Computed values

r2SCAN+rVV10 gives K3La2NpS6 (C2/m, No. 12) a Np 5f orbital occupancy per atom of 4.2, a barycentre of the filled part of the Np 5f band referenced to the valence band edge Ev of -0.25 eV, a S 3p orbital occupancy per atom of 4.9 and a barycentre of the filled part of the S 3p band referenced to the valence band edge Ev of -2.63 eV.
DFT-r2SCAN predicts that Sc2CoNi (Amm2, No. 38) has a Sc 3d orbital occupancy per atom of 1.9, a normalized first moment of the occupied Sc 3d projected density of states about EF of -1.94 eV, a Co 3d orbital occupancy per atom of 7.9, a normalized first moment of the occupied Co 3d projected density of states about EF of -2.04 eV, a Ni 3d orbital occupancy per atom of 8.9 and a normalized first moment of the occupied Ni 3d projected density of states about EF of -2.16 eV.
DFT-r2SCAN gives Cd2MnS3 (Cm, No. 8) a Cd 4d orbital occupancy per atom of 10, a barycentre of the filled part of the Cd 4d band referenced to the valence band edge Ev of -7.79 eV, a Mn 3d orbital occupancy per atom of 5.3, a barycentre of the filled part of the Mn 3d band referenced to the valence band edge Ev of -2.22 eV, a S 3p orbital occupancy per atom of 5.2 and a barycentre of the filled part of the S 3p band referenced to the valence band edge Ev of -2.38 eV.
DFT-r2SCAN predicts that La3Ag2In (P-3m1, No. 164) has an In 5s orbital occupancy per atom of 1.2, a normalized first moment of the occupied In 5s projected density of states about EF of -5.39 eV, an In 5p orbital occupancy per atom of 2.3 and a normalized first moment of the occupied In 5p projected density of states about EF of -1.32 eV.
DFT-r2SCAN predicts that La4Ga2P (C2/m) has a Ga 4p orbital occupancy per atom of 2.2, a normalized first moment of the occupied Ga 4p projected density of states about EF of -1.13 eV, a P 3p orbital occupancy per atom of 3.7 and a normalized first moment of the occupied P 3p projected density of states about EF of -2.65 eV.
DFT-r2SCAN predicts that CmSiO4 (I41/amd) has an O 2p orbital occupancy per atom of 4.9 and a normalized first moment of the occupied O 2p projected density of states about EF of -2.57 eV.
r2SCAN+rVV10 predicts that CsK2Sn2Br7 (Imm2, No. 44) has a Cs 5p orbital occupancy per atom of 6.0, a barycentre of the filled part of the Cs 5p band referenced to the valence band edge Ev of -7.93 eV, a K 3p orbital occupancy per atom of 6.0, a barycentre of the filled part of the K 3p band referenced to the valence band edge Ev of -12.97 eV, a Sn 5s orbital occupancy per atom of 1.9 and a barycentre of the filled part of the Sn 5s band referenced to the valence band edge Ev of -5.44 eV.
DFT-r2SCAN predicts that CaAg2Au (P21/c, No. 14) has an Ag 4d orbital occupancy per atom of 9.9, a normalized first moment of the occupied Ag 4d projected density of states about EF of -4.92 eV, an Au 5d orbital occupancy per atom of 9.8 and a normalized first moment of the occupied Au 5d projected density of states about EF of -4.50 eV.
DFT-r2SCAN gives Fe2Si (P-62m) a Fe 3d orbital occupancy per atom of 6.9, a normalized first moment of the occupied Fe 3d projected density of states about EF of -2.89 eV, a Si 3p orbital occupancy per atom of 3.1 and a normalized first moment of the occupied Si 3p projected density of states about EF of -4.78 eV.
DFT-r2SCAN gives Sc6Ir5Zn (Immm) a Sc 3d orbital occupancy per atom of 1.9, a normalized first moment of the occupied Sc 3d projected density of states about EF of -2.69 eV, an Ir 5d orbital occupancy per atom of 8.1, a normalized first moment of the occupied Ir 5d projected density of states about EF of -2.96 eV, a Zn 3d orbital occupancy per atom of 9.9 and a normalized first moment of the occupied Zn 3d projected density of states about EF of -7.54 eV.
DFT-r2SCAN gives Ho3GaO6 (Cmc21) an O 2p orbital occupancy per atom of 4.9 and a barycentre of the filled part of the O 2p band referenced to the valence band edge Ev of -1.80 eV.
r2SCAN+rVV10 gives C10H10Br4Cl2N2O2U (P-1) a Br 4p orbital occupancy per atom of 5.4, a barycentre of the filled part of the Br 4p band referenced to the valence band edge Ev of -0.68 eV, a Cl 3p orbital occupancy per atom of 5.0 and a barycentre of the filled part of the Cl 3p band referenced to the valence band edge Ev of -2.88 eV.
DFT-r2SCAN gives BaRh2Ga2 (I4/mmm, No. 139) a Ga 4p orbital occupancy per atom of 2.2 and a normalized first moment of the occupied Ga 4p projected density of states about EF of -2.62 eV.
DFT-r2SCAN gives SrAl4 (I4/mmm, No. 139) an Al 3p orbital occupancy per atom of 2.4 and a normalized first moment of the occupied Al 3p projected density of states about EF of -3.19 eV.
DFT-r2SCAN gives Ni4Ir2GaSi (P-4m2, No. 115) a Ga 4p orbital occupancy per atom of 2.5, a normalized first moment of the occupied Ga 4p projected density of states about EF of -4.46 eV, a Si 3p orbital occupancy per atom of 3.0 and a normalized first moment of the occupied Si 3p projected density of states about EF of -5.42 eV.
DFT-r2SCAN predicts that Fe4Rh2GaSi (P-4m2, No. 115) has a Ga 4p orbital occupancy per atom of 2.6, a normalized first moment of the occupied Ga 4p projected density of states about EF of -4.02 eV, a Si 3p orbital occupancy per atom of 3.0 and a normalized first moment of the occupied Si 3p projected density of states about EF of -4.70 eV.